{"compound": "Rb2Ni3Se4", "space_group": "Fddd", "method": "DFT-r2SCAN", "shear modulus [GPa]": 11.1, "Young's modulus [GPa]": 28.9, "Poisson ratio": 0.30, "density [g/cm³]": 4.90, "hydrostatic bulk modulus [GPa]": 20.1, "universal anisotropy index": 1.8}
{"compound": "TaW3Mo4", "space_group": "Pmmm", "method": "DFT-HSE06", "formation energy [eV per atom]": -0.09}
{"compound": "BaFeO2H", "space_group": "P4/mmm", "method": "DFT-PBEsol", "density [g/cm³]": 6.522, "mean distance to the nearest neighbour [Å]": 2.085, "lattice constant a [Å]": 3.885, "lattice constant c [Å]": 3.816, "mean distance from the Fe site to its 6 nearest neighbours [Å]": 1.931}
{"compound": "tetragonal BaPdCu5P2", "space_group": "P4/mmm", "method": "DFT-r2SCAN", "elastic constant (C11) [GPa]": 155, "elastic constant (C12) [GPa]": 26.1, "elastic constant (C13) [GPa]": 59.7, "elastic constant (C33) [GPa]": 114, "elastic constant (C44) [GPa]": 37.5, "elastic constant (C66) [GPa]": 4.9}
{"compound": "CuAu-I ordered InGaAs2", "space_group": "P-4m2", "system": "Vac_{In}–Be_{Ga}, alloy with ordered site occupancy", "method": "DFT-HSE06", "remark": "Be_Ga–v_In can rearrange into a lower defect", "metastable transition level above valence band (-1/-2) [eV]": 0.48, "metastable transition level below conduction band (-1/-2) [eV]": 0.15}
{"compound": "orthorhombic HfRuAl", "space_group": "Cmcm", "method": "DFT-r2SCAN", "volume [Å³ per atom]": 16.8}
{"compound": "wurtzite CdS", "space_group": "P63mc", "system": "S on Cd's site", "method": "DD-RSH-CAM", "remark": "further charges may be stable", "transition level above valence band (+3/+2) [eV]": 0.07, "transition level below conduction band (+3/+2) [eV]": 2.75, "transition level above valence band (+2/+1) [eV]": 0.79, "transition level below conduction band (+2/+1) [eV]": 2.03, "transition level above valence band (+1/0) [eV]": 1.08, "transition level below conduction band (+1/0) [eV]": 1.74}
{"compound": "Sr2CaPbBr8", "space_group": "P2/m", "method": "r2SCAN+rVV10", "electron mass (along b) [m_e]": 0.65, "electron mass (at 21° from the normal to the ab plane) [m_e]": 2.1, "electron mass (at 21° from a) [m_e]": 6.7}